formula	space group	system	theory	remark	result
scheelite O4SrW	-	holes	PBEsol on HSE06 bands + SOC	The power factor isn't converged with the carriers' mesh of wavevectors; At their thermal speed the carriers would travel less than 0.5 nm between collisions, so transport in bands, which the calculation assumes, doesn't hold	total DOS mass md* at T = 300 K 3.7 m_0; 300 K effective density of states of the band 18 ×10¹⁹ per cm³; modeled Seebeck coefficient at a carrier concentration of 1 × 10¹⁸ cm⁻³ and 300 K 630 μV K⁻¹; optical permittivity ε_opt 3.20; static dielectric constant ε0 9.3; energy of the highest-frequency phonon mode 114 meV
BN	F-43m, cubic	holes	PBEsol on HSE06 bands + SOC	The power factor isn't converged with the carriers' mesh of wavevectors	total DOS mass md* at T = 300 K 1.8 m_0; 300 K effective density of states of the band 6.0 ×10¹⁹ per cm³; modeled Seebeck coefficient at a carrier concentration of 1 × 10¹⁸ cm⁻³ and 300 K 560 μV K⁻¹; modeled maximum power factor at 300 K 200 μW/(cm K²); optical permittivity ε_opt 4.20; static dielectric constant ε0 6.5